DFT results

r2SCAN run on ThLa3Si8 (space group P-4m2, #115) finished: volume = 21.4 Å³ per atom